Within r²SCAN, TiPdPtGa in I-4m2, No. 119 is found to have a volumetric mass density of 11.7 g/cm3.
NaCu2O2 in Pnma, No. 62 was studied in r²SCAN, where its V/N equals 11.8 A^3/atom.
AuGaTe2 in Ibam was studied in r2SCAN+rVV10, where its colour parameter L* equals 68, its CIELAB a* (+ red, − green) equals -1, its CIE 1976 b* coordinate equals -3 and its C* (CIELAB color) equals 4.
A Sn-on-As substitution (site 2 of 2) in Be2Si2PAs3 in C2, No. 5 (1 of 24 replaced) was studied in HSE, where its calculated largest gap near EF equals 1.033 eV and its calculated gap between the highest occupied and lowest unoccupied levels equals 0.000 eV.
Within r2SCAN+rVV10 shifted to the HSE06 gap, Rb2SrUSe4 in P2/m, No. 10 is found to have a calculated blueshift of the absorption onset from the bandgap of 0.52 eV, a direct optical absorption onset E_onset at 10 μm⁻¹ of 3.36 eV, an optical absorption coefficient for vertical transitions at a wavelength of 589 nm of 0.00 per μm and an ideal PCE at 0.5 μm absorber thickness (direct transitions only) of 5.4 %.
Within r2SCAN+rVV10, Rb2PtI2Br4 in I4/mmm, No. 139 is found to have an EFG Vzz (Rb) of 0.53 ×10²¹ V/m², an electric field gradient asymmetry η at the rubidium nucleus of 0.00, an unsigned quadrupole coupling constant (QCC) of Rb of 1.72 MHz, a highest ν_NQR(Rb) of 0.861 MHz, an EFG Vzz (I) of 81.5 ×10²¹ V/m² and an electric field gradient asymmetry η at the iodine nucleus of 0.00.
Within r²SCAN, Ni5CuAl4 in P4/mmm, No. 123 is found to have an elastic tensor component C44 of 133.1 GPa and a Poisson's ratio (Voigt–Reuss–Hill average) of 0.346.
Within r2SCAN+rVV10, a (10-17)-oriented As2Se2S surface in R-3m, No. 166 (Se-terminated, with As beneath) is found to have a surface energy σ of 0.24 J m⁻².
rubidium manganese trichloride (RbMnCl3) in P4/mbm, No. 127 (uud spin arrangement) was studied in HSE, where its calculated band gap Eg equals 3.87 eV.
Ti2NbMo5 in I4/mmm was studied in r²SCAN (remark: metallic, and in good metals electrons carry most of the heat), where its electronic thermal conductivity from the Wiedemann–Franz law at 300 K equals 64 W m⁻¹ K⁻¹, its Pugh's ductility index (B/G) equals 4.52, its speed of longitudinal sound waves equals 5.64 km/s, its speed of sound (transverse waves) equals 2.33 km/s, its Debye sound velocity vD equals 2.64 km/s, its Debye temperature (ΘD) equals 313 K and its minimum lattice thermal conductivity equals 0.91 W m⁻¹ K⁻¹.
LaMgPd4Ga2 in R-3m, No. 166 was studied in r²SCAN, where its avg. Bader vol. (La) equals 22.4 Å³, its avg. Bader vol. (Mg) equals 5.1 Å³, its avg. Bader vol. (Pd) equals 21.3 Å³ and its avg. Bader vol. (Ga) equals 15.0 Å³.
Within r²SCAN, zinc orthovanadate (Zn3V2O8) in C2/c, No. 15 is found to have a mean atoms-in-molecules (AIM) charge on Zn of 1.41 e, a mean atoms-in-molecules (AIM) charge on V of 2.28 e and a mean atoms-in-molecules (AIM) charge on O of -1.10 e.
Within r²SCAN, YRhSn2 in Cmcm, No. 63 is found to have a volume-normalized absorption cross section of a small nanosphere in water (400–700 nm) of 14 μm²/μm³ and a volume-normalized absorption cross section of a small nanosphere in water (700–1350 nm) of 5.3 μm²/μm³.
Y2PdAu3 in Pmm2, No. 25 was studied in r²SCAN, where its avg. Bader vol. (Y) equals 15.3 Å³, its avg. Bader vol. (Pd) equals 22.4 Å³ and its avg. Bader vol. (Au) equals 25.7 Å³.
Within r²SCAN, NbW3CN3 in Amm2 is found to have an average DOS within approximately ±0.2 eV of the Fermi level of 0.346 states/eV per atom.
Within r2SCAN+U and HSE06, Be3Mn4Ge3O12S in P-43n, No. 218 (remark: signs depend on the cell's orientation) is found to have an e14 of 0.11 C/m².
Rb2HgMnBr6 in C2/m was studied in r2SCAN+U+rVV10 shifted to the HSE06 gap, where its refractive index along the b axis at 589 nm equals 2.13, its RI at 589 nm (close to the ab-plane normal) equals 2.21 and its refractive index n at 9° from [100] (λ = 589 nm) equals 2.22.
Pd2In2O7 pyrochlore was studied in HSE, where its calculated band gap Eg equals 3.33 eV.
KNaCaTaAs3 in Pnma was studied in r²SCAN, where its V/N equals 26.9 A^3/atom.
Within r²SCAN, YbBi2O4Br in P4/mmm, No. 123 (T = 600 K) is found to have a phonon thermal conductivity (κph) of 3.3 W m⁻¹ K⁻¹, an isotopically pure lattice thermal conductivity of 3.4 W m⁻¹ K⁻¹, a lattice thermal conductivity κL for 100 nm grains of 2.8 W m⁻¹ K⁻¹, a thermal diffusivity of the lattice of 1.4 mm²/s, a heat capacity at constant volume (Cv) of 2.32 MJ/(m³ K) and an anharmonic linewidth/frequency (heat-capacity-weighted, %) of 5.9.
Within r²SCAN, La4Pd3Zn in Pmm2, No. 25 is found to have a PDOS(EF) of lanthanum 5d orbitals per eV per atom of La of 1.04, a PDOS(EF) of lanthanum 4f orbitals per eV per atom of La of 0.099, a PDOS(EF) of palladium 4d orbitals per eV per atom of Pd of 0.11 and a PDOS(EF) of zinc 3d orbitals per eV per atom of Zn of 0.011.
Within r2SCAN+rVV10, Na2MnSnS4 in I-4, No. 82 ((001) biaxial strain, ε = +2%) (remark: doubtful: it relaxed to a cell whose proportions differ from the given one's by over 8%) is found to have a maximum local spin moment of 4.324 Bohr magnetons, an E_strain of 1.559 meV per atom and an average in-plane stress (σxx + σyy)/2 (tensile > 0) of 0.562 GPa.
Within r2SCAN+D4, Cs2Rb2BeAsP in R3m, No. 160 is found to have a V/N of 39.6 A^3/atom.
TaW3 in P4/mmm was studied in r²SCAN, where its temperature coefficient of resistance (TCR) at 300 K equals 0.37 % per K, its specific electrical resistance at 77 K equals 0.56 μΩ cm, its resistivity of a 8 nm nanowire along the most favorable of the three axes at 300 K equals 18 μΩ cm, its current-weighted MFP at 300 K equals 28 nm, its τ_Drude (300 K) equals 26 fs and its electronic thermal conductivity from the Wiedemann–Franz law at 300 K equals 180 W m⁻¹ K⁻¹.